First-principles data

- AlAs, external pressure of 1.5 GPa: WC hole mass (harmonic mean over directions) 0.237 m_e
- KNaAs2H4 (I4/mcm): r2SCAN+rVV10 net magnetic moment 0.00 μB per atom